Computed values

formula & symmetry & case & functional & remark & result \\
\hline
hexagonal NaY$_3$SiS$_7$ & P6$_3$, hexagonal & - & DFT (r2SCAN) & - & average phonon frequency of the Na atoms 247 cm-1; average phonon frequency of the Y atoms 131 cm-1; average phonon frequency of the Si atoms 393 cm-1; average phonon frequency of the S atoms 246 cm-1 \\
hexagonal Zr$_4$N$_3$S & P6$_3$/mmc, hexagonal & - & DFT (r2SCAN) & - & real part of the relative permittivity at 633 nm -12; ε$_2$ at 633 nm 25 \\
tetragonal Hf$_2$Be$_2$Ga & P4/mbm, tetragonal & (310) face & DFT (r2SCAN) & - & vacuum work function 4.24 eV \\
hexagonal Sc$_2$Fe$_3$Ge & P6$_3$/mmc, hexagonal & - & DFT (r2SCAN) & - & shortest Fe–Fe bond length 2.42 Å; shortest Fe–Ge bond length 2.54 Å; shortest Sc–Fe bond length 2.91 Å \\
monoclinic Cs$_2$RbHoF$_6$ & P2$_1$/c, monoclinic & - & DFT (r2SCAN) & 4f levels left out & energy above the convex hull 0.0 meV/atom; ρ 4.73 g/cm3 \\
monoclinic LiYbW$_2$O$_8$ & P2/c, monoclinic & - & PBE0 & - & net magnetic moment μ 0.08 μB/atom \\
AlSCl & - & neutral Al vacancy in a sheet, 36-atom cell & HSEsol & doubtful & total magnetization of the cell 3 μB \\
Sr2Ir3As4 & Fmmm & - & DFT (r2SCAN) & - & real part of the relative permittivity at 633 nm 16; ε$_2$ at 633 nm 12 \\
LaSc2Ga4 & Immm & - & DFT (r2SCAN) & - & electron occupation of the 5d subshell per lanthanum atom 2.1; La 5d-band center vs. E$_F$ (occupied states) -2.03 eV; electron occupation of the 4f subshell per lanthanum atom 0.1; La 4f-band center vs. E$_F$ (occupied states) -1.44 eV; electron occupation of the 3d subshell per scandium atom 1.7; Sc 3d-band center vs. E$_F$ (occupied states) -1.30 eV \\
tetragonal Cd$_2$TeSe & I$\bar{4}$2d, tetragonal & - & DFT (r2SCAN) & - & one-dimensional root-mean-square displacement of selenium at 0 K 4.6 pm; one-dimensional root-mean-square displacement of selenium at 300 K 12.8 pm; one-dimensional root-mean-square displacement of cadmium at 0 K 4.8 pm; one-dimensional root-mean-square displacement of cadmium at 300 K 15.0 pm; one-dimensional root-mean-square displacement of tellurium at 0 K 4.2 pm; one-dimensional root-mean-square displacement of tellurium at 300 K 13.0 pm \\
orthorhombic Nb$_2$BC & Cmcm, orthorhombic & - & DFT (r2SCAN) & - & net magnetic moment μ 0.00 μB/atom \\
tetragonal CuGaTeO$_6$ & P4$_2$nm, tetragonal & temperature: 300 & Boltzmann equation in r2SCAN+U & without scattering by spins & r2SCAN+U BTE lattice thermal conductivity κ$_{lat}$ at 300 K, averaged over x, y and z 23.69 W m⁻¹ K⁻¹; lattice thermal conductivity κ$_l$ along the lowest-conductivity direction, calculated with r²SCAN+U at 300 K 21.47 W m⁻¹ K⁻¹; lattice thermal conductivity anisotropy κ$_{max}$/κ$_{min}$ at 300 K (r2SCAN+U) 1.31 \\